With r2SCAN+U, we obtain for NaPuF5 [P-1] a magnetization M of 0.57 μ_B/atom. With DFT (r2SCAN), we obtain for CsPd(SO4)2 [P-1] an effective density of states in the valence band at room temperature of 7.1e+20 per cm³, a separation of the two highest valence bands in the VBM spin channel of 0.22 eV and a splitting between the highest spin-up and highest spin-down valence states of 0.07 eV.